{"formula": "rhombohedral ZrSc2MgO6", "sg": "R3", "xc": "SevenNet-0 (machine-learned potential)", "shear modulus (VRH average) [GPa]": 69.59, "polycrystalline Young's modulus (Hill) [GPa]": 181.8, "C11 [GPa]": 267.7, "C12 [GPa]": 129.6, "C13 [GPa]": 101.6, "C33 [GPa]": 221.9}
{"formula": "tetragonal GaPdRuZr", "sg": "I-4m2", "xc": "PET-OMat-S (machine-learned potential)", "shear modulus (VRH average) [GPa]": 55.52, "polycrystalline Young's modulus (Hill) [GPa]": 150.0, "C11 [GPa]": 207.4, "C12 [GPa]": 143.8, "C13 [GPa]": 147.9, "C33 [GPa]": 212.7}
{"formula": "hexagonal Cr6TaGe6", "sg": "P6/mmm", "xc": "PET-OMat-S (machine-learned potential)", "shear modulus (VRH average) [GPa]": 100.0, "polycrystalline Young's modulus (Hill) [GPa]": 250.9, "C11 [GPa]": 296.5, "C12 [GPa]": 116.7, "C13 [GPa]": 91.57, "C33 [GPa]": 339.3}
{"formula": "tetragonal AlCu3Ag4", "sg": "I4/mmm", "xc": "EAM (force field)", "shear modulus (VRH average) [GPa]": 37.57, "polycrystalline Young's modulus (Hill) [GPa]": 101.9, "C11 [GPa]": 150.4, "C12 [GPa]": 101.6, "C13 [GPa]": 105.6, "C33 [GPa]": 138.3}
{"formula": "tetragonal ScLi2BO4", "sg": "I-4", "xc": "SevenNet-0 (machine-learned potential)", "shear modulus (VRH average) [GPa]": 37.92, "polycrystalline Young's modulus (Hill) [GPa]": 99.96, "C11 [GPa]": 152.2, "C12 [GPa]": 55.29, "C13 [GPa]": 77.90, "C33 [GPa]": 104.2}
{"formula": "rhombohedral LaRbSeTe", "sg": "R3m", "xc": "PET-OMAD-S (machine-learned potential)", "shear modulus (VRH average) [GPa]": 11.00, "polycrystalline Young's modulus (Hill) [GPa]": 29.19, "C11 [GPa]": 43.83, "C12 [GPa]": 22.11, "C13 [GPa]": 19.78, "C33 [GPa]": 41.74}
{"formula": "Ti2CoZn", "sg": "P4/mmm", "xc": "PET-OMat-S (machine-learned potential)", "shear modulus (VRH average) [GPa]": 34.22, "polycrystalline Young's modulus (Hill) [GPa]": 94.60, "C11 [GPa]": 171.1, "C12 [GPa]": 121.3, "C13 [GPa]": 116.7, "C33 [GPa]": 154.7}
{"formula": "monoclinic Co2Mn5", "sg": "C2/c", "xc": "MACE-MPA-0 (machine-learned potential)", "shear modulus (VRH average) [GPa]": 88.55, "polycrystalline Young's modulus (Hill) [GPa]": 230.1, "isotropic Poisson ratio (VRH)": 0.299, "polycrystalline longitudinal sound velocity [km/s]": 5.939, "transverse acoustic velocity vT in polycrystalline form [km/s]": 3.179, "Debye characteristic temperature from elastic data [K]": 480.8}